Zr3N2O3 (Cmcm); B3PW91; calculated band gap: 4.4 eV